Computed values

Compound & Symmetry & System & Method & Remark & Result & lab value \\
\hline
Janus SnSSe & - & 2D slab, layer count 3 & HSE06@PBE & doubtful & surface electron affinity χ 4.84 eV & - \\
MgZnO2 & - & (001) film, about 9 Å thick ({100} on the underlying cubic axes) & vdW-DF2 & - & electron affinity χ 3.37 eV & - \\
Nb2O5 & No. 11 & 2D slab, 1-layer & DFT (PBE) & - & surface electron affinity χ 6.48 eV & Nb2O5 (phase not stated): surface electron affinity 4.25 eV (from conduction band minimum versus vacuum) \\
wurtzite GaAs & P63mc & (11-20) surface, 4.0 Å film & DFT (PBEsol) & - & surface electron affinity χ 3.79 eV & GaAs (F-43m): surface electron affinity 4.05 eV \\
BP & - & sheet & r2SCAN meta-GGA & - & electron affinity χ 4.19 eV & - \\
ZnSe & - & slab cut parallel to the (110) plane, ≈8 Å thick, Se → S substitution at the outermost Se sites & HSE06 hybrid DFT & - & electron affinity χ 3.40 eV & - \\
MgZnSe2 & R3m & (11-20) surface, 6.1 Å film & WC & - & surface electron affinity χ 3.54 eV & - \\
BiTeI & No. 156 & 2D slab, layer count 3 & PBE+D3(BJ) & doubtful & surface electron affinity χ 3.84 eV & - \\
Hf2N2ClBr & R3m & sheet, 1 layer & DFT (PBE) & doubtful & surface electron affinity χ 4.20 eV & - \\
LiBO2 & No. 14 & (010) surface, t_film = 6.6 Å & r2SCAN meta-GGA & - & surface electron affinity χ 0.71 eV & - \\
ordered SbOBr0.5I0.5 & No. 99 & 2D slab, layer count 2 & DFT-LDA & doubtful & surface electron affinity χ 5.43 eV & - \\
ZnHgTe2 & R3m & (11-20) surface, 11.3 Å film & HSE06 hybrid DFT & - & surface electron affinity χ 4.00 eV & - \\
AlCl3 & - & 2D slab, biaxially strained in-plane by +1% & PBEsol+D3(BJ) & - & electron affinity χ 2.38 eV & - \\
PbCl2-type BaI2 & - & (001) surface, t_film = 21.7 Å & rSCAN & - & surface electron affinity χ 2.23 eV & - \\
hexagonal-diamond Ge & - & (10-11) surface, H-capped slab of thickness 14.0 Å & DFT (PBE) & - & surface electron affinity χ 3.86 eV & - \\
GaInNAs & - & slab cut parallel to the (11-20) plane, with a thickness of about 8 Å, orientation given in the ordered crystal's own axes & PBE+D3(BJ) & - & electron affinity χ 4.56 eV & - \\
Si2CN4 & No. 41 & (100) surface, t_film = 8.3 Å & DFT (PBE) & - & surface electron affinity χ 2.87 eV & - \\
GaSe & - & 2D slab & PBE+D3(BJ) & - & electron affinity χ 4.12 eV & - \\
wurtzite ZnO & No. 186 & (10-10) surface, t_film = 5.6 Å & DFT (PBEsol) & - & surface electron affinity χ 4.60 eV & surface electron affinity 4.6 eV (single crystal, (10-10) face, sputtered and annealed, extrapolated to time zero after annealing, ARUPS) \\
1T-HfS2 & P-3m1 & sheet, 4 layers & HSE06@PBE & - & surface electron affinity χ 4.87 eV & - \\
CaCl2 & - & slab cut parallel to the (111) plane, ~8 Å thick & r2SCAN meta-GGA & - & electron affinity χ 1.77 eV & - \\
GaAl4As5 & Imm2 & (100) surface, 8.0 Å film & DFT (PBE) & - & surface electron affinity χ 4.15 eV & - \\
alpha-KBH4 & No. 216 & (110) surface, t_film = 11.9 Å & DFT (PBE) & - & surface electron affinity χ 1.21 eV & - \\
Bi3SbSeTe5 & No. 8 & 2D slab, 1-layer & HSEsol & doubtful & surface electron affinity χ 4.61 eV & - \\
GaAl2PAs2 & P3m1 & (11-20) surface, 7.9 Å film & DFT (PBE) & - & surface electron affinity χ 4.01 eV & - \\
Hg2CdTe3 & - & slab cut parallel to the (010) plane, approx. thickness: 14 Å, orientation: {110} (parent cubic basis), substitution: S for outermost Te & r2SCAN meta-GGA & - & electron affinity χ 5.02 eV & - \\
CsI & Fm-3m & (110) surface, 10.8 Å film & DFT (PBEsol) & - & surface electron affinity χ 1.62 eV & CsI (Pm-3m): surface electron affinity 0.1 eV \\
HfSn2SSe5 & Cm & sheet, 1 layer & DFT-LDA & doubtful & surface electron affinity χ 5.89 eV & - \\
BiSb & No. 160 & (11-20) surface, t_film = 11.1 Å & DFT (PBE) & - & surface electron affinity χ 4.29 eV & - \\
3R-MoS2 & R3m & sheet, 2 layers & DFT-LDA & doubtful & surface electron affinity χ 4.21 eV & MoS2 (P63/mmc): surface electron affinity 4 eV \\
rh-In2O3 & - & (0001) surface, t_film = 7.3 Å & DFT (PBEsol) & - & surface electron affinity χ 5.11 eV & In2O3 (Ia-3): surface electron affinity 4.5 eV \\
CuLaOSe & No. 129 & (100) surface, t_film = 6.1 Å & DFT (PBE) & - & surface electron affinity χ 2.31 eV & - \\